DFT results

Zr₅Zn₄Si₄ (I4/m) by DFT (r2SCAN) -> electrons per atom (filled shells, Zr 4d) 3.3, band centre from the Fermi level (filled shells, Zr 4d) -2.05 eV, electrons per atom (filled shells, Zn 3d) 9.9, band centre from the Fermi level (filled shells, Zn 3d) -7.96 eV, electrons per atom (filled shells, Si 3p) 3.3, band centre from the Fermi level (filled shells, Si 3p) -3.36 eV
Zr₅Sn₃N (P6₃/mcm), (101̄1) surface by DFT (r2SCAN) -> surface energy 1.58 J/m2
HfTiNb (C2/m) by DFT (r2SCAN) -> nearest neighbours (Ti–Nb) 2.66 Å, nearest neighbours (Hf–Nb) 2.93 Å
MnCo (Pmma) by DFT (r2SCAN) (remark: without LO-TO splitting) -> highest zone-center phonon 322 cm-1
BaPdS2 (Cmcm), -2% biaxial strain in the (001) plane by DFT (LDA) (remark: doubtful) -> electron effective mass 0.57 m_e
Ca₄AuIn (C2/c) by DFT (r2SCAN) -> states at Fermi level with spin-orbit coupling 0.69 per eV per atom
Sc₄Ir₂PtZn (R3̄m) by DFT (r2SCAN) -> colour CIELAB (L*) 72, colour CIELAB (a*) 2, colour CIELAB (b*) 14, colour CIELAB (C*) 15
CsF(100)/Ge(100) interface by r2SCAN+rVV10 with HSE06 band edges -> valence offset (film less substrate) -5.05 eV, conduction offset (film less substrate) 1.62 eV